According to HSEsol, Al2PtRh2IrMn2 in No. 115 has a cell volume V of 108.8 Å³, a number of formula units Z of 1 and a volume per atom of 13.61 Å³.